DFT results

formula; space group; method; result
Bi2 Sb3 Sc6 Te1; No. 12; r2SCAN+rVV10; "nearest neighbours (Sc–Sb) 2.91 Å; nearest neighbours (Sc–Bi) 2.97 Å; nearest neighbours (Sc–Te) 2.99 Å"
Cs2 Eu1 Sb2 Sr1; No. 115; r2SCAN+rVV10; "nearest neighbours (Eu–Sb) 3.29 Å; nearest neighbours (Sr–Sb) 3.29 Å; nearest neighbours (Cs–Sb) 3.84 Å"
Ca2 Pt1 Si3; No. 69; DFT-r2SCAN; "nearest neighbours (Pt–Si) 2.35 Å; nearest neighbours (Si–Si) 2.35 Å; nearest neighbours (Ca–Pt) 3.17 Å; nearest neighbours (Ca–Si) 3.17 Å"
Ba2 O6 Ta1 Tb1; No. 225; DFT-r2SCAN; "nearest neighbours (Ta–O) 1.99 Å; nearest neighbours (Tb–O) 2.25 Å; nearest neighbours (Ba–O) 3.00 Å"